First-principles data

Within r2SCAN+U, Cu2Fe3PdO8 [R-3m] is found to have an energy above hull of 94 meV/atom, a states at Fermi level of 0.54 per eV per atom, an unenhanced Sommerfeld coefficient of 17.8 mJ/(mol K²) and a density of 5.80 g/cm³.
orthorhombic Ni$_{2}$CoTi$_{6}$ [#38] was studied in r²SCAN, where its energy above hull equals 83 meV/atom, its cohesive energy equals 4.88 eV/atom, its states at Fermi level equals 0.63 per eV per atom, its unenhanced Sommerfeld coefficient equals 13.23 mJ/(mol K²) and its density equals 5.68 g/cm³.